crystal; symmetry; theory; remark; result
Nb2VCN2; I4/mmm; PET-OMat-S (machine-learned potential); -; "cell volume V 127.8 Å³; number of atoms in the cell 12"
InB₅N₆; P31m; PBEsol; -; "cell volume V 84.86 Å³; number of formula units Z 1; volume per atom 7.071 Å³"
ordered In₀.₅Al₀.₅Se; I4/mcm; r2SCAN+rVV10; -; "cell volume V 401.3 Å³; number of atoms in the cell 16"
Si₃C₂Ge; Cm; PET-MAD-S 1.6 (machine-learned potential); -; "cell volume V 313.8 Å³; number of formula units Z 4"
WC-type NbN; P-6m2; PW91; -; "cell volume V 21.88 Å³; number of formula units Z 1"
ordered In₀.₂₅Al₀.₇₅P; I-42m; HSE06; -; "cell volume V (16 atoms) 346.7 Å³; volume per atom 21.67 Å³"
Li₃NbO₄; I4/mmm; PET-OMat-S+D3(BJ) (machine-learned potential); -; cell volume V (Z = 2) 142.0 Å³
zinc-blende AlAs; F-43m; HSEsol; -; "cell volume V (Z = 4) 180.6 Å³; volume per atom 22.57 Å³"
MgHfIrAl; F-43m; SCAN; -; "cell volume V 259.8 Å³; number of formula units Z 4"
NbAlCo₄; F-43m; PBEsol; -; "cell volume V 282.6 Å³; number of formula units Z 4"
MgRhCuZn; Pmmm; r²SCAN; -; "cell volume V (Z = 1) 54.73 Å³; volume per atom 13.68 Å³"
CoNi₂; C2/m; PBEsol; -; "cell volume V 124.3 Å³; number of formula units Z 4"
LuTiSeO₆; P312; PBE; -; cell volume V (9 atoms) 107.0 Å³
ordered CaCd₀.₅Zn₀.₅S₂; I-42m; r²SCAN; -; "cell volume V 421.4 Å³; number of atoms in the cell 16; volume per atom 26.34 Å³"
Ba2NiAuAs2; P-6m2; PET-OMat-S (machine-learned potential); -; "cell volume V 159.5 Å³; number of formula units Z 1; volume per atom 26.58 Å³"
PbSiSb₂; R3m; SCAN; -; cell volume V (hexagonal axes, Z = 3) 395.7 Å³
TaIrNi; Imm2; SevenNet-0 (machine-learned potential); doubtful: it relaxed to a cell whose proportions differ from the given one's by over 8%; "cell volume V 86.00 Å³; number of formula units Z 2"
kesterite Cu2ZnSnSe4; I-4; PBEsol; -; "cell volume V 362.3 Å³; number of atoms in the cell 16"
CoNiCu₆; Cmmm; PBEsol; -; cell volume V (Z = 2) 177.8 Å³
MnP-type IrSi; Pnma; MS2; -; "cell volume V (Z = 4) 111.4 Å³; volume per atom 13.92 Å³"
pyrochlore Lu2Ge2O7; Fd-3m; r2SCAN+rVV10; -; cell volume V (Z = 8) 939.0 Å³
Sr₃Ga₂S₆; C2/c; r²SCAN; -; "cell volume V 1089 Å³; number of formula units Z 4; volume per atom 24.75 Å³"
La₂PoTe; P4/mmm; r²SCAN; -; "cell volume V 141.9 Å³; number of atoms in the cell 4"
ordered Si₀.₅Ge₀.₅O₂; P2₁2₁2; r²SCAN; -; "cell volume V 100.5 Å³; number of atoms in the cell 12"